Calculated properties

Compound & Space group & Method & Result \\
\hline
Li2ZnGe & F-43m, no. 216 & BEEF-vdW & unit cell volume (16 atoms) 238.1 Å³; volume per atom 14.88 Å³ \\
B2NP & Pmn21, no. 31 & PBEsol & volume of the conventional unit cell (8 atoms) 68.41 Å³; volume per atom 8.551 Å³ \\
W2Co & I4/mcm & r²SCAN & cell volume (Z = 4) 167.6 Å³ \\
PtSnO & P-1, no. 2 & r²SCAN+rVV10 & conventional cell volume (Z = 24) 1084 Å³ \\
Y3RuAl3Sn2 & P-62m, no. 189 & PBEsol & cell volume (9 atoms) 191.9 Å³ \\
CaYAgSe3 & Cmcm, no. 63 & PBEsol & volume of the conventional unit cell (24 atoms) 563.2 Å³ \\
CdZn3Sn4N8 & C2 & r²SCAN+rVV10 & unit-cell volume 442.9 Å³; number of formula units Z 2 \\
In2Cr3O8 & C2/m, no. 12 & r²SCAN & unit cell volume 288.9 Å³; number of formula units Z 2 \\
Ba4CeRh3O12 & C2/m & r²SCAN & conventional cell volume 582.8 Å³; number of atoms in the cell 40 \\
Fe2CoNi & P-6m2, no. 187 & PBEsol & cell volume V 42.75 Å³; number of formula units Z 1; volume per atom 10.69 Å³ \\
In2Se5 & P21/m & r²SCAN+rVV10 & conventional cell volume (Z = 2) 399.8 Å³ \\
Ta5Rh2 & I4/mmm & HISS & unit cell volume (Z = 2) 235.9 Å³; volume per atom 16.85 Å³ \\